compound, space group, functional, remark, result
Cu4KP3, #166, PBEsol, -, "unit-cell volume (hexagonal axes, 24 atoms) 405.0 Å³"
BGe2P, #122, MS-PBEl, -, cell volume V (Z = 4) 270.7 Å³
NaBiTi2O6, Amm2, r2SCAN, -, unit cell volume 477.6 Å³; number of atoms in the cell 40
Zr3TiS8, R-3m, optB88-vdW, -, volume of the conventional unit cell (hexagonal axes) 809.8 Å³; number of formula units Z 3; volume per atom 22.49 Å³
IrTa2, #139, optPBE-vdW, -, volume of the unit cell (6 atoms) 103.1 Å³; volume per atom 17.18 Å³
GaAl2P3, #36, r2SCAN, -, unit cell volume 491.4 Å³; number of atoms in the cell 24
Ta4FeCu3, Pmmm, PBEsol, -, unit cell volume 115.8 Å³; number of formula units Z 1; volume per atom 14.47 Å³
W4LiNaO12, #38, r2SCAN, -, conventional cell volume 443.5 Å³; number of formula units Z 2; volume per atom 12.32 Å³
Au3Ag3Mg10, #189, r2SCAN, -, unit-cell volume (16 atoms) 309.6 Å³; volume per atom 19.35 Å³
Mn6Rb5F17, #71, r2SCAN+U, -, volume of the conventional unit cell 903.3 Å³; number of formula units Z 2
Nb15Mn, Cmmm, GFN1-xTB (tight binding), -, unit-cell volume (32 atoms) 588.7 Å³
Ir2ReMo, #25, r2SCAN, -, volume of the conventional unit cell (Z = 1) 57.96 Å³; volume per atom 14.49 Å³
Ti2PbSrO6, #225, SevenNet-0 (machine-learned potential), -, volume of the unit cell (40 atoms) 495.9 Å³
C11b molybdenum digermanide, -, PBEsol, -, cell volume V (6 atoms) 89.13 Å³
Mn3CoSrO8, #166, PBE+U, -, unit-cell volume (hexagonal axes) 543.7 Å³; number of formula units Z 3
RuHfSr2O6, #123, LDA, doubtful, cell volume V 124.3 Å³; number of atoms in the cell 10
A15 Fe, Pm-3n, SevenNet-l3i5 (machine-learned potential), -, unit-cell volume 91.94 Å³; number of atoms in the cell 8; volume per atom 11.49 Å³
ThBaAt6, #4, r2SCAN, -, volume of the conventional unit cell (16 atoms) 829.3 Å³
NiPt, Amm2, MEAM (force field), -, unit cell volume (12 atoms) 157.1 Å³; volume per atom 13.10 Å³
WC-type zirconium monotelluride, -, r2SCAN+D4, -, volume of the conventional unit cell (Z = 1) 48.14 Å³; volume per atom 24.07 Å³
AlSrLiP2, #14, PBE, -, unit cell volume (20 atoms) 425.0 Å³; volume per atom 21.25 Å³
Zn2Ni4Y2La, #12, PBEsol, -, unit cell volume (Z = 2) 316.8 Å³
chalcopyrite copper aluminum diselenide, -, r2SCAN+rVV10, -, unit-cell volume (16 atoms) 341.6 Å³
Ag5H3F2, #12, PBEsol, -, unit cell volume (20 atoms) 231.5 Å³